Computed values

At the r2SCAN level, Y5AgAu2 [I4/mcm, #140] shows a magnetization M of 0.10 μB/atom.
According to r2SCAN, Zr4Al3C6 [P63/mmc] has a magnetization M of 0.00 μB/atom.
According to PBEsol, Zr2WRe3 [P6_3/mmc, #194] has a magnetization M of 0.00 μB/atom.
At the r²SCAN+U level, SrCo(SeO4)2 [R-3] shows a magnetization M of 0.25 μB/atom.
According to r2SCAN, MnPd3Pt [Cmcm] has a magnetization M of 0.00 μB/atom.
At the r2SCAN level, Y2VO4(AsO4) [I-4m2] shows a magnetization M of 0.00 μB/atom.
According to r2SCAN, Ti4MnAl3 [P4/mmm, #123] has a magnetization M of 0.06 μB/atom.
At the r2SCAN level, Ti2TaWC4 [I-4m2, #119] shows a magnetization M of 0.00 μB/atom.
According to r²SCAN+rVV10, Laves phase CsBi2 [Fd-3m] has a magnetization M of 0.00 μB/atom.
According to r2SCAN, RaBiPtO6 [P312, #149] has a magnetization M of 0.00 μB/atom.
At the r2SCAN level, NiPd2Pt2 [I4/mmm] shows a magnetization M of 0.46 μB/atom.
At the r2SCAN level, BaNpVO6 [P312, #149] shows a magnetization M of 0.22 μB/atom.
At the r²SCAN+rVV10 level, NaBiCl4 [P21212] shows a magnetization M of 0.00 μB/atom.
According to r²SCAN+U, BaMnCrO6 [P2_1/c, #14] (remark: the magnetic order is undecided) has a magnetization M of 0.33 μB/atom.
At the r²SCAN+U level, RaSrCu3AmO7 [Pmm2] shows a magnetization M of 0.00 μB/atom.
At the r²SCAN+rVV10 level, PtGaTaTe5 [P-3m1, #164] (remark: the magnetic order is undecided) shows a magnetization M of 0.00 μB/atom.
At the r²SCAN+rVV10 level, AgSi2P3 [Cc] shows a magnetization M of 0.00 μB/atom.
At the r2SCAN level, CeNiSi [I4_1md, #109] shows a magnetization M of 0.20 μB/atom.
According to HSE06, Li2CdGeTe4 [I-42m, #121] has a magnetization M of 0.00 μB/atom.
At the r²SCAN+U level, Li3Sc2VO6 [P-1, #2] shows a magnetization M of 0.00 μB/atom.
According to AM05, the (110) surface plane of Co2NiAg [P4mm, #99] (slab thickness = 5.5 Å) has a magnetization M of 1.04 μB/atom.
According to r2SCAN, V3W [Fm-3m, #225] has a magnetization M of 0.00 μB/atom.
At the r²SCANh level, NaCaMg4Cr4Si5O20(AsO4) [I-4c2, #120] shows a magnetization M of 0.00 μB/atom.
According to r²SCAN+rVV10, RbNiPuSe3 [P21/m] has a magnetization M of 0.00 μB/atom.
At the r2SCAN level, Rb2YReN4 [Pc, #7] shows a magnetization M of 0.00 μB/atom.
According to r2SCAN, SrMnRhO6 [P312, #149] has a magnetization M of 0.00 μB/atom.
At the r2SCAN level, AgMn2GaTe4 [I-42m, #121] shows a magnetization M of 0.00 μB/atom.
At the r2SCAN level, Y5N [R-3m, #166] shows a magnetization M of 0.10 μB/atom.
According to PBEsol+SOC, FeNi3S4 [P-43m] has a magnetization M of 0.06 μB/atom.
When unstrained TaCo2Al (L2_1, Fm-3m) is measured, the saturation moment per atom is 0.375 μB. According to HSE06, TaCo2Al [Fm-3m] (-0.75% uniaxial strain along [110]) has a magnetization M of 0.50 μB/atom.
According to r2SCAN, Zn4GaAl5S12 [P1, #1] has a magnetization M of 0.00 μB/atom.
According to r²SCAN+rVV10, VFe3 [I4/mmm] (on the lattice of VPt3) (remark: doubtful) has a magnetization M of 1.49 μB/atom.